* Ca3AsN (Pnma): r²SCAN+rVV10 net magnetic moment μ 0.00 μB/atom